Task: estimate the HSE06 hybrid DFT result for BP [P6$_{3}$/mmc] (biaxial ε$_{∥}$ = -1.5%, (0001) plane).
Answer: CBM effective mass 0.39 mₑ
Experiment gives unstrained BP (zincblende, F-43m) an electron mass of 0.67 m_e (300 K).

Task: estimate the r2SCAN meta-GGA result for the (101) surface of Sr2GdO4 [Pbam] (ending in O over O).
Answer: sphere-integrated magnetisation of the outermost oxygen atoms 0.17 μ_B and sphere-integrated magnetisation of the outermost gadolinium atoms 6.63 μ_B